Calculated properties

Al1 Mn1 Ni1 Rh1 (F-43m) | DFT (r2SCAN) | N_3d(EF) of Mn in states/(eV·Mn atom) 0.12 | N_3d(EF) of Ni in states/(eV·Ni atom) 0.23 | N_4d(EF) of Rh in states/(eV·Rh atom) 0.28 | N_3p(EF) of Al in states/(eV·Al atom) 0.21
Cu1 Hf1 Nb1 (P4/nmm) | DFT (r2SCAN) | N_5d(EF) of Hf in states/(eV·Hf atom) 0.83 | N_4d(EF) of Nb in states/(eV·Nb atom) 0.98 | N_3d(EF) of Cu in states/(eV·Cu atom) 0.069
Nb2 W5 (R-3m) | DFT (r2SCAN) | N_4d(EF) of Nb in states/(eV·Nb atom) 0.35 | N_5d(EF) of W in states/(eV·W atom) 0.31
Nb1 Ni5 Pt6 (Cmmm) | DFT (r2SCAN) | N_4d(EF) of Nb in states/(eV·Nb atom) 0.34 | N_3d(EF) of Ni in states/(eV·Ni atom) 1.12 | N_5d(EF) of Pt in states/(eV·Pt atom) 0.47
Ni1 O2 Tc1 (C2/m) | r2SCAN+U | N_3d(EF) of Ni in states/(eV·Ni atom) 0.19 | N_4d(EF) of Tc in states/(eV·Tc atom) 0.46 | N_2p(EF) of O in states/(eV·O atom) 0.047
Hf2 Mn1 (Fd-3m) | DFT (r2SCAN) | N_5d(EF) of Hf in states/(eV·Hf atom) 0.56 | N_3d(EF) of Mn in states/(eV·Mn atom) 0.62
Cu3 Ga1 La3 (Cmcm) | DFT (r2SCAN) | N_5d(EF) of La in states/(eV·La atom) 1.17 | N_4f(EF) of La in states/(eV·La atom) 0.13 | N_3d(EF) of Cu in states/(eV·Cu atom) 0.099 | N_4s(EF) of Ga in states/(eV·Ga atom) 0.045 | N_4p(EF) of Ga in states/(eV·Ga atom) 0.68
Al1 Ga1 Y4 (C2/c) | DFT (r2SCAN) | N_4d(EF) of Y in states/(eV·Y atom) 0.95 | N_4s(EF) of Ga in states/(eV·Ga atom) 0.020 | N_4p(EF) of Ga in states/(eV·Ga atom) 0.32 | N_3p(EF) of Al in states/(eV·Al atom) 0.35
Ir2 Y3 Zn9 (Immm) | DFT (r2SCAN) | N_4d(EF) of Y in states/(eV·Y atom) 1.21 | N_5d(EF) of Ir in states/(eV·Ir atom) 0.53 | N_3d(EF) of Zn in states/(eV·Zn atom) 0.015
Ge2 Nb1 Sb2 Ti1 (P4mm) | DFT (r2SCAN) | N_3d(EF) of Ti in states/(eV·Ti atom) 0.77 | N_4d(EF) of Nb in states/(eV·Nb atom) 0.63 | N_4s(EF) of Ge in states/(eV·Ge atom) 0.011 | N_4p(EF) of Ge in states/(eV·Ge atom) 0.098 | N_5s(EF) of Sb in states/(eV·Sb atom) 0.008 | N_5p(EF) of Sb in states/(eV·Sb atom) 0.13
Zr2NbB6 (P6/mmm) | DFT (r2SCAN) | N_4d(EF) of Zr in states/(eV·Zr atom) 0.34 | N_4d(EF) of Nb in states/(eV·Nb atom) 0.65 | N_2p(EF) of B in states/(eV·B atom) 0.076
Ac4 Br5 Ir1 (Immm) | r2SCAN+rVV10 | N_6d(EF) of Ac in states/(eV·Ac atom) 0.70 | N_5f(EF) of Ac in states/(eV·Ac atom) 0.053 | N_5d(EF) of Ir in states/(eV·Ir atom) 0.095 | N_4p(EF) of Br in states/(eV·Br atom) 0.050